DFT results

the LaAl<sub>0.75</sub>Sc<sub>0.25</sub>O<sub>3</sub>/AgTa<sub>0.5</sub>Nb<sub>0.5</sub>O<sub>3</sub> heterojunction (substrate: LaAl<sub>0.75</sub>Sc<sub>0.25</sub>O<sub>3</sub>(001)) was studied in a dielectric-dependent hybrid with spin–orbit coupling, where its band offset VBM(LaAl<sub>0.75</sub>Sc<sub>0.25</sub>O<sub>3</sub>) − VBM(AgTa<sub>0.5</sub>Nb<sub>0.5</sub>O<sub>3</sub>) equals -0.939 eV, its calculated band gap of LaAl<sub>0.75</sub>Sc<sub>0.25</sub>O<sub>3</sub> equals 5.934 eV and its calculated band gap of AgTa<sub>0.5</sub>Nb<sub>0.5</sub>O<sub>3</sub> equals 2.474 eV. Within r2SCAN, non-crystalline Ni<sub>80</sub>B<sub>18</sub>Si<sub>2</sub> (remark: a learned potential made the glass) is found to have a material density of 8.41 g/cm3. Sr<sub>3</sub>CuGa<sub>3</sub> [C2/m, No. 12] was studied in r2SCAN, where its cell volume per atom equals 27.2 Å³/atom. Sr5Ag2Au [I4/mcm] was studied in r2SCAN, where its visible transmittance T<sub>vis</sub> at a film thickness of 10 nm equals 49 %, its width of the energy range where the principal components of Re ε differ in sign equals 0.00 eV and its mean imaginary dielectric constant ε₂ due to interband transitions at wavelengths of 800 to 2500 nm equals 35. Fr2Te2Se3 [C2/m] was studied in r2SCAN+rVV10, where its Te 5s projected DOS at the Fermi level (states/eV per Te atom) equals 0.004, its Te 5p projected DOS at the Fermi level (states/eV per Te atom) equals 0.12 and its Se 4p projected DOS at the Fermi level (states/eV per Se atom) equals 0.071. SrLaPrCo2ThO8 [Pma2] was studied in HSE06, where its D<sub>calc</sub> equals 7.17 g/cm3 and its signed distance to the hull of all other phases (positive above) equals 38 meV/atom. MnNiSe<sub>2</sub>(10-10) surface [P-3m1, No. 164] (6.3 Å film) was studied in PBEsol, where its total magnetic moment per atom equals 0.80 μB per atom. Within r2SCAN with HSE06 band edges, Ba on the In site in BaIn<sub>2</sub>O<sub>4</sub> [P2<sub>1</sub>/m, No. 11] (site 2e at 0.35 0.25 0.87) is found to have a 0–0 transition energy for electron capture starting from charge state 0 of 2.53 eV, a reorganisation energy λ for electron capture by a centre of charge 0 of 0.74 eV, an average phonon energy ⟨ħω⟩ for electron trapping at a defect of charge 0 of 44 meV, a Huang–Rhys factor S (lower bound, electron capture, q = 0) of 16.7, a classical nonradiative multiphonon (NMP) barrier for electron capture in charge state 0 of 1.09 eV and a luminescence band maximum for radiative capture of an electron by the defect with charge 0 of 1.79 eV. ZrAu<sub>5</sub>Sb [P4/mmm, No. 123] was studied in PBEsol, where its ρ(300 K) equals 26.8 uOhm cm. Within r2SCAN+rVV10 with HSE06 band edges, P-6m2 TaN(10-10) on Pnnm OsP2(101), fit 2 (remark: this method failed a lab check: a barrier's change between two metals on one substrate) is found to have a Schottky barrier to the conduction band of 0.162 eV and a Schottky barrier to the valence band of 1.21 eV. MgTl<sub>2</sub>Cl<sub>4</sub> [C2/m, No. 12] was studied in HSE06+BSE, where its binding energy E<sub>b</sub> of the lowest-energy direct exciton equals 0.745 eV, its E<sub>X</sub> (lowest bright state) equals 3.867 eV and its RI at 589 nm (incl. excitons) equals 2.199. ScNiZn3 [Pm-3m] was studied in r2SCAN, where its zz component of the Sc electric-field-gradient tensor in its principal axis system equals 3.10 ×10²¹ V/m², its EFG asymmetry parameter η at the Sc site equals 0.00, its size of the Sc NMR quadrupolar coupling C<sub>Q</sub> equals 16.5 MHz, its maximum scandium nuclear quadrupole resonance (NQR) frequency equals 3.54 MHz, its zz component of the Ni electric-field-gradient tensor in its principal axis system equals -0.88 ×10²¹ V/m² and its EFG asymmetry parameter η at the Ni site equals 0.00.